Calculated properties

LiAu3Sn4 (space group P6_3mc) was studied in DFT (r2SCAN), where its real part of the dielectric constant at a wavelength of 633 nm equals -16 and its imaginary part of the dielectric constant at a wavelength of 633 nm equals 30.

Rb2LaThS4 (space group P2/m) was studied in r2SCAN+rVV10, where its lightness (L*) equals 42, its CIELAB a* equals 11, its b* coordinate in CIELAB colour space equals -2 and its chroma (C*_ab) equals 11.

Within r2SCAN+rVV10, Sn(100)/rutile-structured MgF2(100) (remark: this method failed a lab check: a work of adhesion's change between two substrates) is found to have an ideal work of separation of 0.21 J/m^2, a work of adhesion (capped at twice the metal surface energy) of 0.21 J/m^2 and a contact angle of 130 deg.

CdZnSeTe (space group P3m1) (biaxially strained by -4.5% in the (0001) plane) was studied in hybrid DFT (HSE06), where its lattice strain perpendicular to the (0001) planes equals 3.045 %.

Within DFT (r2SCAN), Cu4TeSe5 (space group Pmmn) is found to have a plasma frequency of 2.91 eV, a root-mean-square Fermi velocity of 3.28 ×10⁵ m/s, a bulk resistivity × electron mean free path of 20.0 ×10⁻¹⁶ Ω m², a minimum plasma frequency of 2.89 eV, a maximum plasma frequency of 2.93 eV and a ρλ product along the best axis of 19.3 ×10⁻¹⁶ Ω m².

Within r2SCAN+rVV10 with HSE06 band edges, a C atom occupying an As lattice site in Cd2SnSiAs4 (space group I-4) (in the growth limit that most favours this defect) is found to have a formation energy in the 0 charge state with the Fermi level at the valence band maximum of 3.20 eV and a formation energy in the -1 charge state with the Fermi level at the valence band maximum of 3.22 eV.

Within DFT (r2SCAN), Sr2Zn3GaGe4 (space group P-4m2) is found to have a modulus of rigidity (G) of 29.1 GPa, an E-modulus of 75.6 GPa, a Poisson's ratio (μ) of 0.30, a ρ of 5.89 g/cc, a bulk modulus −V(∂P/∂V) of 63.1 GPa and a universal anisotropy index (5G_V/G_R + K_V/K_R − 6) of 2.8.

Li2ZnSnS4 (space group Pc) was studied in hybrid DFT (HSE06), where its formation energy from the elements equals -1.0 eV per atom.